{"formula": "KCrP2Se4S3", "sg": "C2", "xc": "r²SCAN+rVV10 shifted to the HSE06 gap", "n(0)": 2.45, "optical dielectric constant": 5.98, "real refractive index (589 nm)": 2.65, "birefringence Δn at long wavelengths": 0.149, "birefringence at a wavelength of 589 nm": 0.221, "direct optical absorption onset E_onset at 1 μm⁻¹ [eV]": 2.68}
{"formula": "Cs2GeTe4", "sg": "Pnma", "xc": "r²SCAN+rVV10 shifted to the HSE06 gap", "n(0)": 2.98, "optical dielectric constant": 8.89, "real refractive index (589 nm)": 3.15, "birefringence Δn at long wavelengths": 0.357, "birefringence at a wavelength of 589 nm": 0.258, "direct optical absorption onset E_onset at 1 μm⁻¹ [eV]": 1.05}
{"formula": "C₂H₅IN₆PbS", "sg": "P2₁/c", "xc": "r²SCAN+rVV10 shifted to the HSE06 gap", "n(0)": 2.03, "optical dielectric constant": 4.12, "real refractive index (589 nm)": 2.11, "birefringence Δn at long wavelengths": 0.076, "birefringence at a wavelength of 589 nm": 0.104, "Abbe number (ν_d)": 17}
{"formula": "PuH2CP2O6", "sg": "C2/m", "xc": "r²SCAN shifted to the HSE06 gap", "n(0)": 1.82, "optical dielectric constant": 3.31, "real refractive index (589 nm)": 1.86, "birefringence Δn at long wavelengths": 0.090, "birefringence at a wavelength of 589 nm": 0.107, "Abbe number (ν_d)": 22}
{"formula": "C₁₂H₁₂Eu₂O₁₆", "sg": "P1̄", "xc": "r²SCAN+rVV10 shifted to the HSE06 gap", "n(0)": 1.69, "optical dielectric constant": 2.84, "real refractive index (589 nm)": 1.74, "birefringence Δn at long wavelengths": 0.192, "birefringence at a wavelength of 589 nm": 0.236, "Abbe number (ν_d)": 10}
{"formula": "Ce2 Hf1 N6 Np1", "sg": "P2₁/c", "xc": "r²SCAN shifted to the HSE06 gap", "n(0)": 3.28, "optical dielectric constant": 10.8, "real refractive index (589 nm)": 4.26, "birefringence Δn at long wavelengths": 0.177, "birefringence at a wavelength of 589 nm": 0.291, "direct optical absorption onset E_onset at 1 μm⁻¹ [eV]": 2.10}
{"formula": "C₈H₁₄CuO₁₂", "sg": "P2₁", "xc": "r²SCAN+rVV10 shifted to the HSE06 gap", "n(0)": 1.56, "optical dielectric constant": 2.43, "real refractive index (589 nm)": 1.57, "birefringence Δn at long wavelengths": 0.055, "birefringence at a wavelength of 589 nm": 0.060, "Abbe number (ν_d)": 70}
{"formula": "Ge1 Pb4 S5", "sg": "I4", "xc": "r²SCAN shifted to the HSE06 gap + SOC", "n(0)": 4.22, "optical dielectric constant": 17.8, "real refractive index (589 nm)": 4.45, "birefringence Δn at long wavelengths": 0.311, "birefringence at a wavelength of 589 nm": 0.311, "direct optical absorption onset E_onset at 1 μm⁻¹ [eV]": 0.58}
{"formula": "Br6 Cs1 Na1 Th1", "sg": "P3̄1c", "xc": "r²SCAN+rVV10 shifted to the HSE06 gap", "n(0)": 1.68, "optical dielectric constant": 2.82, "real refractive index (589 nm)": 1.71, "birefringence Δn at long wavelengths": 0.001, "birefringence at a wavelength of 589 nm": 0.001, "Abbe number (ν_d)": 34}
{"formula": "Cl3 Er1 O12", "sg": "P6₃/m", "xc": "r²SCAN shifted to the HSE06 gap", "n(0)": 1.66, "optical dielectric constant": 2.77, "real refractive index (589 nm)": 1.68, "birefringence Δn at long wavelengths": 0.005, "birefringence at a wavelength of 589 nm": 0.005, "Abbe number (ν_d)": 67}
{"formula": "Co1 H6 O6 Sr2", "sg": "P2₁/c", "xc": "r²SCAN+U shifted to the HSE06 gap", "n(0)": 1.69, "optical dielectric constant": 2.87, "real refractive index (589 nm)": 1.71, "birefringence Δn at long wavelengths": 0.006, "birefringence at a wavelength of 589 nm": 0.006, "Abbe number (ν_d)": 54}
{"formula": "F9 K3 Na1 Pd2", "sg": "P3̄m1", "xc": "r²SCAN shifted to the HSE06 gap", "n(0)": 2.19, "optical dielectric constant": 4.78, "birefringence Δn at long wavelengths": 0.866, "birefringence at a wavelength of 589 nm": 2.814, "direct optical absorption onset E_onset at 1 μm⁻¹ [eV]": 1.34}
{"formula": "Co1 Na3 O8 Sc3", "sg": "R3̄m", "xc": "r²SCAN+U shifted to the HSE06 gap", "n(0)": 1.99, "optical dielectric constant": 3.95, "real refractive index (589 nm)": 2.07, "birefringence Δn at long wavelengths": 0.198, "birefringence at a wavelength of 589 nm": 0.239, "Abbe number (ν_d)": 14}
{"formula": "Cu1 F6 Zn2", "sg": "P4₂/mnm", "xc": "r²SCAN shifted to the HSE06 gap", "n(0)": 1.51, "optical dielectric constant": 2.27, "real refractive index (589 nm)": 1.52, "birefringence Δn at long wavelengths": 0.001, "birefringence at a wavelength of 589 nm": 0.001, "Abbe number (ν_d)": 73}
{"formula": "Cl8 Fe2 Rb1 Tl1", "sg": "C2/m", "xc": "r²SCAN+U+rVV10 shifted to the HSE06 gap", "n(0)": 1.79, "optical dielectric constant": 3.19, "real refractive index (589 nm)": 1.85, "birefringence Δn at long wavelengths": 0.057, "birefringence at a wavelength of 589 nm": 0.068, "Abbe number (ν_d)": 14}
{"formula": "Cs1 F6 H1 Ir1", "sg": "P1", "xc": "r²SCAN shifted to the HSE06 gap", "n(0)": 1.55, "optical dielectric constant": 2.41, "real refractive index (589 nm)": 1.60, "birefringence Δn at long wavelengths": 0.082, "birefringence at a wavelength of 589 nm": 0.137, "direct optical absorption onset E_onset at 1 μm⁻¹ [eV]": 2.26}